Calculated properties

r2SCAN with spin–orbit coupling gives conduction electrons in BaCa2V2O8 in R-3 (remark: The electrons are so heavy that they may hop rather than move in bands, which the calculation assumes) a Seebeck coefficient at 600 K and a carrier concentration of 1e+18 cm⁻³ of -831 μV/K, a Seebeck coefficient at 600 K and a carrier concentration of 1e+19 cm⁻³ of -632 μV/K, a Seebeck coefficient at 600 K and a carrier concentration of 1e+20 cm⁻³ of -434 μV/K and a Seebeck coefficient at 600 K and a carrier concentration of 1e+21 cm⁻³ of -235 μV/K.

HSE06 predicts that K2BaTa2O7 in I4/mmm (remark: without LO-TO splitting) has an ω_max(Γ) of 835 cm-1.

r²SCAN predicts that a KBaHg6(10-11) slab in P-6m2 has an E_surf of 0.4 J m⁻².

r²SCAN gives Ca4Rh2Au2CN in I4/mmm (on the lattice of Sr4Rh2Au2CN) a N(E) within ~0.2 eV of E_F of 0.296 states/eV per atom, a Hill-averaged shear modulus G_H of 27.20 GPa, an E_VRH of 67.80 GPa, an elastic tensor component C11 of 66.01 GPa, an elastic tensor component C12 of 11.30 GPa and an elastic tensor component C13 of 15.37 GPa.

PET-MAD-S 1.6 (machine-learned potential) gives Ag3Au3Sn2 in R3m (remark: without LO-TO splitting) an ω_max(Γ) of 128 cm-1.

a learned potential gives 45.8SrO·42.5SiO2·11.7Al2O3 glass a volumetric mass density of 3.401 g/cc, an atomic density of 66.957 atoms/nm³ and an average cation coordination number of 5.209.

HSE06 predicts that CsHgPdF5 in Imma has a calculated energy gap of 2.7 eV.

r²SCAN predicts that Hf3ZrZnGa11 in P4mm has a reflectivity at 450 nm of 61 %, a reflectivity at 550 nm of 61 %, a reflectivity at 633 nm of 59 % and a reflectivity at 650 nm of 59 %.

r²SCAN gives LiCaGdS3 in C2/m an E_f of -2.2 eV atom⁻¹.

HSE06 gives a N-for-O substitution neighboring a F-for-O substitution (N_O–F_O) in β-Ga2O3 (remark: F_O–N_O(+4) may not be converged; shallow levels aren't counted) a highest stable charge state q_max of 4 e.

r2SCAN+rVV10 gives Tl2LaYS4 in P2/m a formation energy relative to the convex hull of 17 meV/atom, a cohesive energy of the solid of 4.92 eV atom⁻¹, a ρ_calc of 5.81 g/cc and a SOC-corrected formation energy of -1.687 eV atom⁻¹.

r2SCAN+rVV10 gives Hg2Zn5Se5 in Pm a net magnetic moment μ of 0.0 μ_B/atom.